Calculated properties

With HSE06 + SOC, we obtain for holes in Sr3Al4O9 (space group P-1) (remark: The holes are so heavy that they may hop rather than move in bands, which the calculation assumes) a S at carrier concentration 1e+18 cm⁻³ and T = 600 K of 806 μV/K, a S at carrier concentration 1e+19 cm⁻³ and T = 600 K of 608 μV/K, a S at carrier concentration 1e+20 cm⁻³ and T = 600 K of 410 μV/K and a S at carrier concentration 1e+21 cm⁻³ and T = 600 K of 212 μV/K.

Calculations on electrons in NaHgPO4 (space group Cmcm) with HSE06 + SOC yield a S at carrier concentration 1e+18 cm⁻³ and T = 600 K of -478 μV/K, a S at carrier concentration 1e+19 cm⁻³ and T = 600 K of -283 μV/K and a S at carrier concentration 1e+20 cm⁻³ and T = 600 K of -113 μV/K.

With r2SCAN + SOC, we obtain for holes in Zr2TiNi2Pd2As4 (space group Pm) (remark: The undoped crystal's own electrons and holes change the coefficient by 10 μV/K or more up to 10²⁰ per cm³ at 300 K, up to 10²¹ at 600 K and up to 10²¹ at 900 K, and the second set's often at heavier doping and lower temperature too. Those values, of which some even have their sign reversed, hang on the overlap, and on giving electrons and holes the same relaxation time. r2SCAN can close a real gap. HSE06 gives these bands no gap) a S at carrier concentration 1e+18 cm⁻³ and T = 600 K of -4 μV/K, a S at carrier concentration 1e+19 cm⁻³ and T = 600 K of -4 μV/K, a S at carrier concentration 1e+20 cm⁻³ and T = 600 K of 4 μV/K and a S at carrier concentration 1e+21 cm⁻³ and T = 600 K of 40 μV/K.

Calculations on p-type carriers in NbCu₃Te₃Se (space group R3m) with r2SCAN + SOC (remark: The undoped crystal's own electrons and holes change the coefficient by 10 μV/K or more up to 10¹⁸ per cm³ at 900 K, and the second set's often at heavier doping and lower temperature too. Those values hang on the gap, and on giving electrons and holes the same relaxation time. r2SCAN usually makes a gap too narrow. HSE06 gives these bands a gap of 1.40 eV) yield a S at carrier concentration 1e+18 cm⁻³ and T = 600 K of 498 μV/K, a S at carrier concentration 1e+19 cm⁻³ and T = 600 K of 305 μV/K, a S at carrier concentration 1e+20 cm⁻³ and T = 600 K of 152 μV/K and a S at carrier concentration 1e+21 cm⁻³ and T = 600 K of 89 μV/K.

Calculations on n-type carriers in Bi₂Ba₅O₂ (space group C2/m) with r2SCAN + SOC (remark: The undoped crystal's own electrons and holes change the coefficient by 10 μV/K or more up to 10¹⁸ per cm³ at 900 K, and the second set's often at heavier doping and lower temperature too. Those values hang on the gap, and on giving electrons and holes the same relaxation time. r2SCAN usually makes a gap too narrow. HSE06 gives these bands a gap of 1.11 eV) yield a S at carrier concentration 1e+18 cm⁻³ and T = 600 K of -632 μV/K, a S at carrier concentration 1e+19 cm⁻³ and T = 600 K of -435 μV/K, a S at carrier concentration 1e+20 cm⁻³ and T = 600 K of -244 μV/K and a S at carrier concentration 1e+21 cm⁻³ and T = 600 K of -101 μV/K.

Calculations on holes in Be5Te3Se2 (space group I-4m2) with HSE06 + SOC yield a S at carrier concentration 1e+18 cm⁻³ and T = 600 K of 507 μV/K, a S at carrier concentration 1e+19 cm⁻³ and T = 600 K of 316 μV/K, a S at carrier concentration 1e+20 cm⁻³ and T = 600 K of 163 μV/K and a S at carrier concentration 1e+21 cm⁻³ and T = 600 K of 63 μV/K.

With r2SCAN + SOC, we obtain for holes in Y2Si2O7 (space group P21/m) (remark: The holes are so heavy that they may hop rather than move in bands, which the calculation assumes) a S at carrier concentration 1e+18 cm⁻³ and T = 600 K of 787 μV/K, a S at carrier concentration 1e+19 cm⁻³ and T = 600 K of 589 μV/K, a S at carrier concentration 1e+20 cm⁻³ and T = 600 K of 391 μV/K and a S at carrier concentration 1e+21 cm⁻³ and T = 600 K of 193 μV/K.

Calculations on holes in Cu2AlBSe4 (space group I-4) with r2SCAN + SOC yield a S at carrier concentration 1e+18 cm⁻³ and T = 600 K of 670 μV/K, a S at carrier concentration 1e+19 cm⁻³ and T = 600 K of 473 μV/K, a S at carrier concentration 1e+20 cm⁻³ and T = 600 K of 288 μV/K and a S at carrier concentration 1e+21 cm⁻³ and T = 600 K of 141 μV/K.

Calculations on p-type carriers in Na(C₂H₅O₂N)(NO₃) (space group Cc) with r2SCAN + SOC yield a S at carrier concentration 1e+18 cm⁻³ and T = 600 K of 735 μV/K, a S at carrier concentration 1e+19 cm⁻³ and T = 600 K of 536 μV/K, a S at carrier concentration 1e+20 cm⁻³ and T = 600 K of 338 μV/K and a S at carrier concentration 1e+21 cm⁻³ and T = 600 K of 138 μV/K.

With HSE06 + SOC, we obtain for holes in BaCdAsF (space group P4/nmm) a S at carrier concentration 1e+18 cm⁻³ and T = 600 K of 592 μV/K, a S at carrier concentration 1e+19 cm⁻³ and T = 600 K of 396 μV/K, a S at carrier concentration 1e+20 cm⁻³ and T = 600 K of 212 μV/K and a S at carrier concentration 1e+21 cm⁻³ and T = 600 K of 80 μV/K.

Calculations on n-type carriers in BiCaO₃ (space group P2₁/c) with HSE06 + SOC yield a S at carrier concentration 1e+18 cm⁻³ and T = 600 K of -545 μV/K, a S at carrier concentration 1e+19 cm⁻³ and T = 600 K of -350 μV/K, a S at carrier concentration 1e+20 cm⁻³ and T = 600 K of -183 μV/K and a S at carrier concentration 1e+21 cm⁻³ and T = 600 K of -85 μV/K.

With r2SCAN + SOC, we obtain for n-type carriers in SnAg₂CaS₄ (space group I-42m) a S at carrier concentration 1e+18 cm⁻³ and T = 600 K of -421 μV/K, a S at carrier concentration 1e+19 cm⁻³ and T = 600 K of -230 μV/K and a S at carrier concentration 1e+20 cm⁻³ and T = 600 K of -83 μV/K.

With r2SCAN + SOC, we obtain for electrons in LaSiP3 (space group P21/c) (remark: The undoped crystal's own electrons and holes change the coefficient by 10 μV/K or more up to 10¹⁸ per cm³ at 900 K, and the second set's often at heavier doping and lower temperature too. Those values hang on the gap, and on giving electrons and holes the same relaxation time. r2SCAN usually makes a gap too narrow. HSE06 gives these bands a gap of 1.27 eV) a S at carrier concentration 1e+18 cm⁻³ and T = 600 K of -597 μV/K, a S at carrier concentration 1e+19 cm⁻³ and T = 600 K of -403 μV/K, a S at carrier concentration 1e+20 cm⁻³ and T = 600 K of -236 μV/K and a S at carrier concentration 1e+21 cm⁻³ and T = 600 K of -107 μV/K.

Calculations on n-type carriers in ZrPbF₆ (space group Cmme) with r2SCAN + SOC yield a S at carrier concentration 1e+18 cm⁻³ and T = 600 K of -767 μV/K, a S at carrier concentration 1e+19 cm⁻³ and T = 600 K of -569 μV/K, a S at carrier concentration 1e+20 cm⁻³ and T = 600 K of -371 μV/K and a S at carrier concentration 1e+21 cm⁻³ and T = 600 K of -173 μV/K.

Calculations on p-type carriers in Ta₂CaLi₂O₇ (space group Cmcm) with r2SCAN + SOC (remark: The holes are so heavy that they may hop rather than move in bands, which the calculation assumes) yield a S at carrier concentration 1e+18 cm⁻³ and T = 600 K of 847 μV/K, a S at carrier concentration 1e+19 cm⁻³ and T = 600 K of 649 μV/K, a S at carrier concentration 1e+20 cm⁻³ and T = 600 K of 451 μV/K and a S at carrier concentration 1e+21 cm⁻³ and T = 600 K of 256 μV/K.

With HSE06 + SOC, we obtain for n-type carriers in SnNa₄O₃ (space group Cc) a S at carrier concentration 1e+18 cm⁻³ and T = 600 K of -640 μV/K, a S at carrier concentration 1e+19 cm⁻³ and T = 600 K of -442 μV/K, a S at carrier concentration 1e+20 cm⁻³ and T = 600 K of -244 μV/K and a S at carrier concentration 1e+21 cm⁻³ and T = 600 K of -78 μV/K.

Calculations on n-type carriers in Y₂GeO₅ (space group P2₁/c) with HSE06 + SOC yield a S at carrier concentration 1e+18 cm⁻³ and T = 600 K of -490 μV/K, a S at carrier concentration 1e+19 cm⁻³ and T = 600 K of -294 μV/K and a S at carrier concentration 1e+20 cm⁻³ and T = 600 K of -122 μV/K.

Calculations on p-type carriers in ZnHgSe₂ (space group Pmn2₁) with HSE06 + SOC yield a S at carrier concentration 1e+18 cm⁻³ and T = 600 K of 528 μV/K, a S at carrier concentration 1e+19 cm⁻³ and T = 600 K of 334 μV/K, a S at carrier concentration 1e+20 cm⁻³ and T = 600 K of 162 μV/K and a S at carrier concentration 1e+21 cm⁻³ and T = 600 K of 65 μV/K.

With HSE06 + SOC, we obtain for holes in Sn3F8 (space group P21/c) a S at carrier concentration 1e+18 cm⁻³ and T = 600 K of 754 μV/K, a S at carrier concentration 1e+19 cm⁻³ and T = 600 K of 556 μV/K, a S at carrier concentration 1e+20 cm⁻³ and T = 600 K of 358 μV/K and a S at carrier concentration 1e+21 cm⁻³ and T = 600 K of 164 μV/K.

Calculations on n-type carriers in AuAsS (space group Pca2₁) with HSE06 + SOC yield a S at carrier concentration 1e+18 cm⁻³ and T = 600 K of -538 μV/K, a S at carrier concentration 1e+19 cm⁻³ and T = 600 K of -343 μV/K, a S at carrier concentration 1e+20 cm⁻³ and T = 600 K of -171 μV/K and a S at carrier concentration 1e+21 cm⁻³ and T = 600 K of -67 μV/K.

With HSE06 + SOC, we obtain for n-type carriers in AlAgSiSe₄ (space group I-4) a S at carrier concentration 1e+18 cm⁻³ and T = 600 K of -448 μV/K, a S at carrier concentration 1e+19 cm⁻³ and T = 600 K of -261 μV/K, a S at carrier concentration 1e+20 cm⁻³ and T = 600 K of -134 μV/K and a S at carrier concentration 1e+21 cm⁻³ and T = 600 K of -80 μV/K.

With HSE06 + SOC, we obtain for p-type carriers in Zr₃Ba₄O₁₀ (space group I4/mmm) a S at carrier concentration 1e+18 cm⁻³ and T = 600 K of 802 μV/K, a S at carrier concentration 1e+19 cm⁻³ and T = 600 K of 604 μV/K, a S at carrier concentration 1e+20 cm⁻³ and T = 600 K of 406 μV/K and a S at carrier concentration 1e+21 cm⁻³ and T = 600 K of 209 μV/K.

With r2SCAN + SOC, we obtain for n-type carriers in stillwellite-type SrBAsO₅ a S at carrier concentration 1e+18 cm⁻³ and T = 600 K of -502 μV/K, a S at carrier concentration 1e+19 cm⁻³ and T = 600 K of -306 μV/K and a S at carrier concentration 1e+20 cm⁻³ and T = 600 K of -131 μV/K.

Calculations on p-type carriers in LiBrO₄·3H₂O (space group P6₃mc) with HSE06 + SOC yield a S at carrier concentration 1e+18 cm⁻³ and T = 600 K of 804 μV/K, a S at carrier concentration 1e+19 cm⁻³ and T = 600 K of 606 μV/K, a S at carrier concentration 1e+20 cm⁻³ and T = 600 K of 408 μV/K and a S at carrier concentration 1e+21 cm⁻³ and T = 600 K of 215 μV/K.

Calculations on p-type carriers in Sn₂O₃ (space group C2/m) with HSE06 + SOC yield a S at carrier concentration 1e+18 cm⁻³ and T = 600 K of 704 μV/K, a S at carrier concentration 1e+19 cm⁻³ and T = 600 K of 505 μV/K, a S at carrier concentration 1e+20 cm⁻³ and T = 600 K of 308 μV/K and a S at carrier concentration 1e+21 cm⁻³ and T = 600 K of 120 μV/K.

Calculations on electrons in Sc11Nb3O24 (space group P1) with HSE06 + SOC (remark: The electrons are so heavy that they may hop rather than move in bands, which the calculation assumes) yield a S at carrier concentration 1e+18 cm⁻³ and T = 600 K of -758 μV/K, a S at carrier concentration 1e+19 cm⁻³ and T = 600 K of -560 μV/K, a S at carrier concentration 1e+20 cm⁻³ and T = 600 K of -361 μV/K and a S at carrier concentration 1e+21 cm⁻³ and T = 600 K of -160 μV/K.

With HSE06 + SOC, we obtain for n-type carriers in CaGeSe₂ (space group Pm) a S at carrier concentration 1e+18 cm⁻³ and T = 600 K of -470 μV/K, a S at carrier concentration 1e+19 cm⁻³ and T = 600 K of -277 μV/K and a S at carrier concentration 1e+20 cm⁻³ and T = 600 K of -116 μV/K.

Calculations on p-type carriers in ZrHfBa₂S₆ (space group Fm-3m) with HSE06 + SOC yield a S at carrier concentration 1e+18 cm⁻³ and T = 600 K of 712 μV/K, a S at carrier concentration 1e+19 cm⁻³ and T = 600 K of 514 μV/K, a S at carrier concentration 1e+20 cm⁻³ and T = 600 K of 318 μV/K and a S at carrier concentration 1e+21 cm⁻³ and T = 600 K of 135 μV/K.

With HSE06 + SOC, we obtain for p-type carriers in InP₃ (space group R-3m) a S at carrier concentration 1e+18 cm⁻³ and T = 600 K of 14 μV/K, a S at carrier concentration 1e+19 cm⁻³ and T = 600 K of 15 μV/K, a S at carrier concentration 1e+20 cm⁻³ and T = 600 K of 20 μV/K and a S at carrier concentration 1e+21 cm⁻³ and T = 600 K of 46 μV/K.

With HSE06 + SOC, we obtain for electrons in Y4N2SeS2 (space group C2/m) a S at carrier concentration 1e+18 cm⁻³ and T = 600 K of -628 μV/K, a S at carrier concentration 1e+19 cm⁻³ and T = 600 K of -430 μV/K, a S at carrier concentration 1e+20 cm⁻³ and T = 600 K of -234 μV/K and a S at carrier concentration 1e+21 cm⁻³ and T = 600 K of -54 μV/K.

Calculations on n-type carriers in AlCuSeS (space group I2₁2₁2₁) with r2SCAN + SOC yield a S at carrier concentration 1e+18 cm⁻³ and T = 600 K of -410 μV/K, a S at carrier concentration 1e+19 cm⁻³ and T = 600 K of -224 μV/K and a S at carrier concentration 1e+20 cm⁻³ and T = 600 K of -106 μV/K.

Calculations on electrons in CaAgSb (space group Pnma) with r2SCAN + SOC (remark: The undoped crystal's own electrons and holes change the coefficient by 10 μV/K or more up to 10¹⁹ per cm³ at 300 K, up to 10¹⁹ at 600 K and up to 10²⁰ at 900 K, and the second set's often at heavier doping and lower temperature too. Those values, of which some even have their sign reversed, hang on the gap, and on giving electrons and holes the same relaxation time. r2SCAN usually makes a gap too narrow. HSE06 gives these bands a gap of 0.33 eV) yield a S at carrier concentration 1e+18 cm⁻³ and T = 600 K of 20 μV/K, a S at carrier concentration 1e+19 cm⁻³ and T = 600 K of -104 μV/K, a S at carrier concentration 1e+20 cm⁻³ and T = 600 K of -198 μV/K and a S at carrier concentration 1e+21 cm⁻³ and T = 600 K of -76 μV/K.